Sc3CoIr2Sn3 (space group P-62m, No. 189); r²SCAN; E_hull 0.0 meV per atom; crystal binding energy relative to isolated atoms 5.30 eV per atom; density of states at the Fermi energy 0.33 per eV per atom; band value of the electronic specific heat coefficient 7.02 mJ/(mol K²); density 9.55 g/cm³; formation enthalpy with spin-orbit coupling -0.753 eV per atom
Zr3MoAl8 (space group R3m, No. 160); r²SCAN; E_hull 92 meV per atom; crystal binding energy relative to isolated atoms 4.74 eV per atom; density of states at the Fermi energy 0.36 per eV per atom; band value of the electronic specific heat coefficient 10.1 mJ/(mol K²); density 4.82 g/cm³
LiHfSnS4 (space group Imma); r²SCAN; E_hull 37 meV per atom; crystal binding energy relative to isolated atoms 4.56 eV per atom; density of states at the Fermi energy 0.25 per eV per atom; band value of the electronic specific heat coefficient 4.13 mJ/(mol K²); density 4.61 g/cm³; formation enthalpy with spin-orbit coupling -1.271 eV per atom
La3Ge4 (space group Immm, No. 71); r²SCAN; E_hull 41 meV per atom; crystal binding energy relative to isolated atoms 4.75 eV per atom; density of states at the Fermi energy 0.48 per eV per atom; band value of the electronic specific heat coefficient 7.91 mJ/(mol K²); density 6.53 g/cm³
CsPb3Cu4Cl12 (space group R32, No. 155); r2SCAN+U+rVV10; E_hull 120 meV per atom; density of states at the Fermi energy 0.33 per eV per atom; band value of the electronic specific heat coefficient 15.6 mJ/(mol K²); density 3.87 g/cm³; formation enthalpy with spin-orbit coupling -1.031 eV per atom
La4Sn2C (space group I4/mmm, No. 139); r²SCAN; E_hull 45 meV per atom; crystal binding energy relative to isolated atoms 4.95 eV per atom; density of states at the Fermi energy 0.12 per eV per atom; band value of the electronic specific heat coefficient 2.03 mJ/(mol K²); density 6.02 g/cm³; formation enthalpy with spin-orbit coupling -0.692 eV per atom
W2CoPt (space group I4/mmm, No. 139); r²SCAN; E_hull 104 meV per atom; crystal binding energy relative to isolated atoms 6.61 eV per atom; density of states at the Fermi energy 0.58 per eV per atom; band value of the electronic specific heat coefficient 5.44 mJ/(mol K²); density 18.08 g/cm³; formation enthalpy with spin-orbit coupling -0.016 eV per atom
SnTe (space group P63/mmc, No. 194); r2SCAN+rVV10; E_hull 68 meV per atom; crystal binding energy relative to isolated atoms 3.20 eV per atom; density of states at the Fermi energy 0.15 per eV per atom; band value of the electronic specific heat coefficient 0.72 mJ/(mol K²); density 6.35 g/cm³; formation enthalpy with spin-orbit coupling -0.203 eV per atom [experiment: SnTe (Fm-3m): cohesive energy = 568 kJ/mol (heats of formation); SnTe (cubic, Fm-3m): density = 6.45 g/cm³, formation enthalpy = -0.317 eV/atom]
Pu2Ir3Zn (space group R-3m, No. 166); r²SCAN; E_hull 2 meV per atom; crystal binding energy relative to isolated atoms 5.55 eV per atom; density of states at the Fermi energy 1.24 per eV per atom; band value of the electronic specific heat coefficient 17.58 mJ/(mol K²); density 17.59 g/cm³; formation enthalpy with spin-orbit coupling -0.688 eV per atom
In4Ga2Bi (space group Cmmm); r²SCAN; E_hull 87 meV per atom; crystal binding energy relative to isolated atoms 2.45 eV per atom; density of states at the Fermi energy 0.43 per eV per atom; band value of the electronic specific heat coefficient 7.00 mJ/(mol K²); density 7.51 g/cm³; formation enthalpy with spin-orbit coupling 0.060 eV per atom
TiCoNiCu (space group Pmmm); r²SCAN; E_hull 74 meV per atom; crystal binding energy relative to isolated atoms 4.71 eV per atom; density of states at the Fermi energy 0.17 per eV per atom; band value of the electronic specific heat coefficient 1.60 mJ/(mol K²); density 8.21 g/cm³
LaAlSn2 (space group P4/mmm); r²SCAN; E_hull 77 meV per atom; crystal binding energy relative to isolated atoms 3.98 eV per atom; density of states at the Fermi energy 0.43 per eV per atom; band value of the electronic specific heat coefficient 4.08 mJ/(mol K²); density 6.49 g/cm³; formation enthalpy with spin-orbit coupling -0.470 eV per atom
Ti6ZnGa (space group Pm-3, No. 200); r²SCAN; E_hull 6 meV per atom; crystal binding energy relative to isolated atoms 4.29 eV per atom; density of states at the Fermi energy 0.51 per eV per atom; band value of the electronic specific heat coefficient 9.68 mJ/(mol K²); density 5.47 g/cm³
Ca3AuSn3 (space group C2/m); r²SCAN; E_hull 0.0 meV per atom; crystal binding energy relative to isolated atoms 3.55 eV per atom; density of states at the Fermi energy 0.24 per eV per atom; band value of the electronic specific heat coefficient 3.99 mJ/(mol K²); density 5.79 g/cm³; formation enthalpy with spin-orbit coupling -0.779 eV per atom
FeTe2 (space group Pa-3, No. 205); r²SCAN; E_hull 47 meV per atom; crystal binding energy relative to isolated atoms 3.11 eV per atom; density of states at the Fermi energy 0.46 per eV per atom; band value of the electronic specific heat coefficient 3.27 mJ/(mol K²); density 6.97 g/cm³; formation enthalpy with spin-orbit coupling -0.036 eV per atom [experiment: FeTe2 (Pnnm): cohesive energy = 3.02 eV per atom (atomization enthalpy at 298 K, from formation enthalpy), formation enthalpy = -17.2 kcal/mol (298 K); FeTe2 (marcasite, Pnnm): density = 8.07 g/cm³ (from X-ray cell)]
W6AlSi (space group Pm-3, No. 200); r²SCAN; E_hull 22 meV per atom; crystal binding energy relative to isolated atoms 7.09 eV per atom; density of states at the Fermi energy 0.43 per eV per atom; band value of the electronic specific heat coefficient 8.16 mJ/(mol K²); density 15.93 g/cm³; formation enthalpy with spin-orbit coupling -0.059 eV per atom
SrAuSb (space group P63/mmc); r2SCAN+rVV10; E_hull 0.0 meV per atom; crystal binding energy relative to isolated atoms 3.85 eV per atom; density of states at the Fermi energy 0.03 per eV per atom; band value of the electronic specific heat coefficient 0.21 mJ/(mol K²); density 8.13 g/cm³; formation enthalpy with spin-orbit coupling -1.005 eV per atom
Nb7O13 (space group P-1, No. 2); r²SCAN; E_hull 63 meV per atom; crystal binding energy relative to isolated atoms 6.78 eV per atom; density of states at the Fermi energy 0.13 per eV per atom; band value of the electronic specific heat coefficient 6.2 mJ/(mol K²); density 6.02 g/cm³
Ba2CuAu3Sn4 (space group P-4m2, No. 115); r²SCAN; E_hull 23 meV per atom; crystal binding energy relative to isolated atoms 3.70 eV per atom; density of states at the Fermi energy 0.40 per eV per atom; band value of the electronic specific heat coefficient 9.4 mJ/(mol K²); density 9.07 g/cm³; formation enthalpy with spin-orbit coupling -0.577 eV per atom
Sc3ZrSb4 (space group Cmmm, No. 65); r2SCAN+rVV10; E_hull 18 meV per atom; crystal binding energy relative to isolated atoms 4.76 eV per atom; density of states at the Fermi energy 0.30 per eV per atom; band value of the electronic specific heat coefficient 5.76 mJ/(mol K²); density 5.94 g/cm³; formation enthalpy with spin-orbit coupling -1.040 eV per atom
Ti12RhIn3 (space group P4/mmm, No. 123); r²SCAN; E_hull 45 meV per atom; crystal binding energy relative to isolated atoms 4.53 eV per atom; density of states at the Fermi energy 0.71 per eV per atom; band value of the electronic specific heat coefficient 26.9 mJ/(mol K²); density 5.91 g/cm³
CePuPt2As2 (space group P-3m1, No. 164); r²SCAN; E_hull 0.0 meV per atom; crystal binding energy relative to isolated atoms 5.36 eV per atom; density of states at the Fermi energy 0.26 per eV per atom; band value of the electronic specific heat coefficient 3.66 mJ/(mol K²); density 11.91 g/cm³; formation enthalpy with spin-orbit coupling -1.266 eV per atom
ScMg2Au4Al (space group R-3m, No. 166); r²SCAN; E_hull 68 meV per atom; crystal binding energy relative to isolated atoms 3.71 eV per atom; density of states at the Fermi energy 0.39 per eV per atom; band value of the electronic specific heat coefficient 7.28 mJ/(mol K²); density 10.74 g/cm³; formation enthalpy with spin-orbit coupling -0.641 eV per atom
KIrSi (space group P4/nmm, No. 129); r2SCAN+rVV10; E_hull 4 meV per atom; crystal binding energy relative to isolated atoms 4.92 eV per atom; density of states at the Fermi energy 0.13 per eV per atom; band value of the electronic specific heat coefficient 0.93 mJ/(mol K²); density 6.23 g/cm³; formation enthalpy with spin-orbit coupling -0.453 eV per atom